Simulation summary

CaFAt (P4/nmm) by r2SCAN+D4 → unit cell volume (6 atoms) 155.1 Å³
SbB7N8 (Amm2) by GFN1-xTB (tight binding) → unit cell volume (Z = 2) 336.3 Å³
Ca5In3 (I4/mcm) by DFT (r2SCAN) → unit cell volume 1053 Å³, number of atoms in the cell 32
orthorhombic MnCrVO₄ (Imma) by r2SCAN+U → unit cell volume 306.3 Å³, number of atoms in the cell 28